Q: What does r2SCAN+rVV10 give for Tl3RuCl7 [Cm]?
A: The field gradient Vzz (Ru) is 18.0 ×10²¹ V/m², the field gradient's asymmetry (Ru) is 0.36, the quadrupole coupling size (Ru) is 200 MHz and the highest NQR line (Ru) is 58.6 MHz.

Task: estimate the r2SCAN+U result for beta-MnB4O7.
Answer: field gradient Vzz (Mn) 2.66 ×10²¹ V/m², field gradient's asymmetry (Mn) 0.56, quadrupole coupling size (Mn) 21.2 MHz and highest NQR line (Mn) 6.04 MHz